According to r²SCAN, tetragonal BaCaTe2 (P4/mmm) has a unit cell volume of 155.4 Å³ and a number of formula units Z of 1.
According to r²SCAN, orthorhombic ZrSn3O8 (Pmmm) has a unit cell volume of 295.2 Å³ and a number of formula units Z of 2.
According to r²SCAN, CuMo6Te8 (P-1) has a cell volume V (15 atoms) of 370.5 Å³.
According to r2SCAN+rVV10, monoclinic Sc2TiO5 (Cc) has a volume of the unit cell of 366.7 Å³ and a number of formula units Z of 4.